First-principles data

Compound	Space group	Functional	Heat of formation [eV atom⁻¹]
CuHg3S4	Pmn21	DFT (r2SCAN)	-0.19